Calculations on MnN2Br2 (space group C2/m) with r2SCAN+rVV10 yield an occupation n_3d per Mn atom of 5.3, a normalized first moment of the occupied Mn 3d projected density of states about the VBM of -2.33 eV, an occupation n_2p per N atom of 3.0, a normalized first moment of the occupied N 2p projected density of states about the VBM of -5.48 eV, an occupation n_4p per Br atom of 5.5 and a normalized first moment of the occupied Br 4p projected density of states about the VBM of -2.57 eV.
With r2SCAN+rVV10, we obtain for AgGaP2S6 (space group C2) an in-plane effective electron mass m*e,∥ of 0.39 m₀, a density-of-states mass of conduction electrons of 0.40 m₀, an electron effective density of states (Nc) at room temperature of 6.4e+18 cm^-3, an energy offset of the second conduction band from the first of 1.85 eV, a hole effective mass of 1.1 m₀ and an intralayer hole effective mass of 0.88 m₀.